First-principles data

According to r²SCAN, Pt4PdNi (P4/mmm, tetragonal) has a bulk modulus of 242 GPa. At the r²SCAN level, Al15Ag16AsTe8Se24 (P1, triclinic) shows a bulk modulus of 52 GPa. At the r2SCAN+rVV10 level, ordered GeTe0.5S0.5 (Pm, monoclinic) shows a bulk modulus of 25 GPa. According to r²SCAN, Sc12Ni6Au (Im-3) has a bulk modulus of 83 GPa. At the r²SCAN level, Ga2RhNiY (P4/nmm, tetragonal) shows a bulk modulus of 129 GPa. According to SevenNet-0 (machine-learned potential), BaSrAl2Nb2O10 (C2) has a bulk modulus of 111 GPa. At the r²SCAN level, RuNi8 (I4/mmm, tetragonal) shows a bulk modulus of 221 GPa. According to r²SCAN, Co7B (Im-3m) has a bulk modulus of 220 GPa. According to r²SCAN, TaCuZn (I4mm) has a bulk modulus of 165 GPa. According to PET-OMAD, Reuss's bound at 300 K, on a structure that the potential relaxed and DFT didn't, RhAs3 (Im-3) has a bulk modulus of 114 GPa. Experimentally, it has a bulk modulus of 130 GPa (skutterudite). At the r²SCAN level, Cu2Pd (I4/mmm, tetragonal) shows a bulk modulus of 171 GPa. At the PBEsol level, TlPF6 (R-3) shows a bulk modulus of 14 GPa. According to optB88-vdW, CuRb2Cl4 (Cmce, orthorhombic) has a bulk modulus of 20 GPa. According to r²SCAN, Mn2Cu3Ge (P63/mmc) has a bulk modulus of 122 GPa. At the r²SCAN level, Sc2O2Te (P21/m, monoclinic) shows a bulk modulus of 101 GPa. At the PBEsol level, Ni4PtPdMn4 (P4/m, tetragonal) shows a bulk modulus of 188 GPa.